{"compound": "dichromium boride", "space_group": "No. 140", "method": "MACE-MPA-0 (machine-learned potential)", "cell volume V [Å³]": 112.9, "number of atoms in the cell": 12, "volume per atom [Å³]": 9.406}
{"compound": "Zn5Cd3S4Se4", "space_group": "No. 156", "method": "DFT-PBEsol", "cell volume V [Å³]": 364.0, "number of formula units Z": 1, "volume per atom [Å³]": 22.75}
{"compound": "SrCu3As2", "space_group": "C2/m", "method": "DFT-r2SCAN", "cell volume V (Z = 4) [Å³]": 429.1}
{"compound": "Cu2HgSnS4", "space_group": "I-4", "method": "WC", "cell volume V (Z = 2) [Å³]": 338.5}